DFT results

the (100) Cd4ZnSTe4 surface in Imm2, no. 44 (film thickness 8.9 Å) was studied in vdW-DF3-opt1 (remark: doubtful: it includes the strain energy of another functional's geometry), where its surface energy equals 0.4 J m-2.
Ca3Au2Al4 in C2/m, no. 12 was studied in r²SCAN, where its color coordinate L* equals 82, its color coordinate a* equals 0.00, its CIELAB b* equals 4 and its chroma (C*ab) equals 4.
the (10-11) Zr5AlPb3 surface in P63/mcm, no. 193 (a half-occupied layer of Pb termination above Zr and, on the other side, a half-occupied layer of Pb termination above Zr2Al) was studied in r²SCAN, where its mean surface excess energy per unit area equals 1.61 J m-2 and its mean direction-averaged surface stress (tensile positive) equals 1.3 N/m.
Within r²SCAN, Sc3AlO6 in R-3 is found to have a dominant Raman mode frequency of 356 1/cm, an area % of the strongest Raman peak of 16, a Raman efficiency dS/dΩ of the most intense line of 55 ×10⁻⁹ per cm per sr, a Raman efficiency summed over all modes of 340 ×10⁻⁹ per cm per sr and an isotropic average of the electronic dielectric tensor of 4.01.
Ce2GaNbN5 in Cmc21 was studied in HSE06, where its theoretical Eg equals 0.3 eV.
H2Si2CO3 in R3m, no. 160 was studied in r2SCAN+rVV10, where its V/N equals 14 Å³/atom.
Sc2V2Ge2C in I4/mmm was studied in r²SCAN, where its worst-axis ρ0λ equals 35.8 ×10⁻¹⁶ Ω m².
Within rev-vdW-DF2, NbW3S3Se5 in P3m1, no. 156 (P = 2 GPa) is found to have a V/N of 19 Å³/atom.
Ba2Mg9Al3 in C2/c, no. 15 was studied in r²SCAN, where its electronic density of states at the Fermi level N(EF) equals 0.33 per eV per atom.
Ba3Rh4Ge4 in I-43m, no. 217 was studied in r²SCAN, where its bare intraband plasma frequency ħω_p equals 2.28 eV, its lowest plasmon frequency equals 12.12 eV, its αs (opaque sample) equals 48 %, its luminous transmittance T_lum for a 10 nm thin film equals 32 % and its average interband contribution to Im(ε) in the 800–2500 nm range equals 33.
Y4MgAl3 in P4/mmm, no. 123 was studied in r²SCAN, where its bare intraband plasma frequency ħω_p equals 3.30 eV, its lowest plasmon frequency equals 13.14 eV, its quasi-static Q_LSPR (−ε1/ε2) at 633 nm equals 0.06, its αs (opaque sample) equals 44 %, its luminous transmittance T_lum for a 10 nm thin film equals 19 % and its hyperbolic bandwidth equals 0.00 eV.
the (11-1) C4H8K2N4NiO10 surface in P21/c, no. 14 (O (out of CHON) termination above a half-occupied layer of C2O2, H2O2, KHO2N, C, CHN (out of CHON) and KHO) was studied in r2SCAN+U+rVV10, where its position of filled surface states above the valence band edge equals 0.52 eV and its isotropic surface stress f (tensile positive) equals -0.1 N/m.
SrLa2MgRu in P4/mmm was studied in r²SCAN, where its V/N equals 33 Å³/atom.
Within r2SCAN + spin-orbit coupling, K2Mg5Sn3 in I4/mmm, no. 139 (remark: The undoped crystal's own electrons and holes change the coefficient by 10 μV/K or more up to 10²¹ per cm³ at 300 K, up to 10²¹ at 600 K and up to 10²¹ at 900 K, and the second set's often at heavier doping and lower temperature too. Those values, of which some even have their sign reversed, hang on the overlap, and on giving electrons and holes the same relaxation time. r2SCAN can close a real gap. HSE06 gives these bands no gap) is found to have a Seebeck coefficient along a at zero doping and T = 300 K of -1 uV/K, a Seebeck coefficient along a at zero doping and T = 600 K of -31 uV/K, a Seebeck coefficient along a at zero doping and T = 900 K of -47 uV/K, an intrinsic Scc(300 K) of 66 uV/K and an intrinsic Scc(600 K) of 49 uV/K.
BiSe2 (bismuth diselenide) in C2/m, no. 12 (calculated at 600 K) was studied in r2SCAN+rVV10, where its phonon frequency at 50% of cumulative κ_lat (grain size 100 nm) equals 32 1/cm and its phonon frequency at 90% of cumulative κ_lat (grain size 100 nm) equals 95 1/cm.
A random alloy of ZnSn0.25Ge0.75P2 in I-42d was studied in r²SCAN, where its mean nearest-neighbour Sn–P distance equals 2.50 Å and its mean nearest-neighbour Ge–P distance equals 2.34 Å.